Calculations on wurtzite SiGe with TPSS yield a unit cell volume of 87.31 Å³ and a number of atoms in the cell of 4.

Calculations on B5PAs2Sb2 (I-4m2) with rSCAN yield a unit cell volume (20 atoms) of 298.3 Å³.

Calculations on SrYLuF₈ (C2/m) with DFT-PBEsol yield a unit cell volume of 562.5 Å³ and a number of atoms in the cell of 44.

Calculations on Ti₂CuZn₃ (Pmm2) with DFT-r2SCAN yield a unit cell volume (6 atoms) of 87.30 Å³.

With DFT-r2SCAN, we obtain for BaAuIn4 (Cmcm) a unit cell volume of 646.1 Å³ and a number of atoms in the cell of 24.

With DFT-r2SCAN, we obtain for Sr₂CaS₃ (P-3m1) a unit cell volume of 156.7 Å³ and a number of atoms in the cell of 6.

With r2SCANh, we obtain for Cu7In8GeS16 (I-4) a unit cell volume (64 atoms) of 1407 Å³ and a volume per atom of 21.98 Å³.

Calculations on half-Heusler MgAuSn with PET-OMAD-S (machine-learned potential) yield a unit cell volume (12 atoms) of 263.6 Å³ and a volume per atom of 21.97 Å³.

Calculations on KMgNdHg (F-43m) with MS2 yield a unit cell volume of 511.6 Å³, a number of formula units Z of 4 and a volume per atom of 31.98 Å³.

Calculations on tungsten triselenide (WSe₃) (P-42₁m) with PET-OMAD-S (machine-learned potential) (remark: doubtful: it relaxed to a cell whose proportions differ from the given one's by over 8%) yield a unit cell volume (16 atoms) of 560.3 Å³.

With MACE-MPA-0 (machine-learned potential), we obtain for Cr₄In (I4/m) a unit cell volume (10 atoms) of 136.6 Å³.

With MACE-MPA-0+D3(BJ) (machine-learned potential), we obtain for Ba₂BiNbO₆ (I4/m) a unit cell volume (20 atoms) of 322.4 Å³.

Calculations on CeLi₂Zn₃ (P6/mmm) with DFT-PBEsol yield a unit cell volume of 101.5 Å³ and a number of formula units Z of 1.

Calculations on Li₆FeH₈ (Fm-3m) with DFT-r2SCAN yield a unit cell volume (Z = 4) of 474.0 Å³ and a volume per atom of 7.900 Å³.

With DFT-HSE06, we obtain for Nb2Ta2CN2 (Imm2) a unit cell volume of 166.7 Å³ and a number of formula units Z of 2.

Calculations on CaHfPd₇Hg₃ (Pm) with MACE-MPA-0 (machine-learned potential) yield a unit cell volume (12 atoms) of 234.6 Å³.

Calculations on CdI2-type magnesium iodide (P-3m1) with PBE+D3(BJ) yield a unit cell volume (Z = 1) of 100.4 Å³.

Calculations on ZnIn2GeO6 (R-3) with DFT-r2SCAN yield a unit cell volume (hexagonal axes) of 331.9 Å³ and a number of formula units Z of 3.

With B3LYP, we obtain for LaNi₁₂B₆ (Cmc2₁) a unit cell volume of 801.0 Å³ and a number of formula units Z of 4.

With AM05, we obtain for Cd₂PbO₄ (C2/m) a unit cell volume (14 atoms) of 203.9 Å³.

With PET-OMat-S (machine-learned potential), we obtain for CoAlGe (Pnma) a unit cell volume (12 atoms) of 175.6 Å³ and a volume per atom of 14.64 Å³.

With r2SCAN+rVV10, we obtain for Hg₄BClF₃ (Pm) a unit cell volume of 207.0 Å³, a number of formula units Z of 1 and a volume per atom of 23.00 Å³.

Calculations on iron monoboride (FeB) (P-6m2) with DFT-HSE06 yield a unit cell volume (2 atoms) of 15.64 Å³.

Calculations on zinc tin nitride (ZnSnN₂) (R3m) with DFT-PBE yield a unit cell volume (hexagonal axes) of 168.9 Å³, a number of atoms in the cell of 12 and a volume per atom of 14.08 Å³.